Crystal; Functional; Interface energy E_int [J/m2]
ZrNi3/6H-SiC(000-1) Schottky junction; r²SCAN; 0.93
Ti5Sn3/AlN(0001) Schottky junction; r²SCAN; 1.81
TaIr3 on AlGaN2(10-10); r²SCAN; 2.55
ZrC/6H-SiC(0001) Schottky junction; r²SCAN; 1.88
Hf2Ga3/BeTe(001) Schottky junction; r²SCAN; 1.04
Ba/CdTe(001) Schottky junction; r²SCAN; -3.79
BeCu/F-terminated diamond(001) Schottky junction; r²SCAN; -2.39
TiGa3/AlGaN2(10-10) Schottky junction; r²SCAN; 1.39